{"formula": "Sc2FeIn intermetallic", "sg": "P4/mmm", "case": "(110) facet, 6.7 Å film", "xc": "PET-OMat-S (machine-learned potential)", "γ_surf [J m-2]": 1.33}
{"formula": "K2TlBi2F10 (potassium thallium bismuth fluoride)", "sg": "Pmmm", "case": "(111) facet", "xc": "DFT-r2SCAN", "γ_surf [J m-2]": 0.29}
{"formula": "CaAg4P2 (calcium silver phosphide)", "sg": "P4_2/mnm", "case": "(001) facet, 6.1 Å film", "xc": "DFT-HSE06", "remark": "doubtful: it includes the strain energy of another functional's geometry", "γ_surf [J m-2]": 0.78}
{"formula": "Sr8Cu3In4N5 (strontium copper indium nitride)", "sg": "Immm", "case": "(010) facet, top layer Sr4InN2, then Cu3In2N", "xc": "DFT-r2SCAN", "γ_surf [J m-2]": 0.66}
{"formula": "CeCo3B2 (cerium cobalt boride)", "sg": "P6/mmm", "case": "(0001) facet, top layer half a layer of CeB2, then 3 Co", "xc": "DFT-r2SCAN", "γ_surf [J m-2]": 2.42}
{"formula": "MnNi2Zn", "sg": "Fm-3m", "case": "(110) surface, 8.0 Å film", "xc": "DFT (LDA)", "remark": "doubtful: it includes the strain energy of another functional's geometry", "γ_surf [J m-2]": 2.17}
{"formula": "PrNHCl(101)", "sg": "Pnma", "xc": "r²SCAN+rVV10", "γ_surf [J m-2]": 0.45}
{"formula": "ZrAu2", "sg": "I4/mmm", "case": "(110) surface, ending in ZrAu2 over ZrAu2", "xc": "DFT-r2SCAN", "γ_surf [J m-2]": 1.21}
{"formula": "Mg6In5Sn intermetallic", "sg": "Immm", "case": "(100) facet, top layer Mg6In5Sn, then Mg6In5Sn", "xc": "DFT-r2SCAN", "γ_surf [J m-2]": 0.60}
{"formula": "BeSnAsP(20-1)", "sg": "Cc", "xc": "DFT-r2SCAN", "γ_surf [J m-2]": 0.91}
{"formula": "V5Ge3", "sg": "P63/mcm", "case": "(11-21) surface", "xc": "DFT-r2SCAN", "γ_surf [J m-2]": 1.97}
{"formula": "YZrP2 (yttrium zirconium phosphide)", "sg": "R-3m", "case": "(10-10) facet, 5.5 Å film", "xc": "DFT-HSE06", "remark": "doubtful: it includes the strain energy of another functional's geometry", "γ_surf [J m-2]": 2.00}
{"formula": "Cu2SiS3(010)", "sg": "Fdd2", "case": "16.5 Å film", "xc": "DFT-HSE06", "γ_surf [J m-2]": 0.42}
{"formula": "GdMgPd intermetallic", "sg": "P-62m", "case": "(11-21) facet", "xc": "DFT-r2SCAN", "γ_surf [J m-2]": 1.04}
{"formula": "Ca5MgZn8O2N8", "sg": "P63mc", "case": "(10-10) surface", "xc": "DFT-r2SCAN", "γ_surf [J m-2]": 1.98}
{"formula": "L21 Ni2TaAl(111)", "case": "no spin", "xc": "DFT-r2SCAN", "γ_surf [J m-2]": 2.31}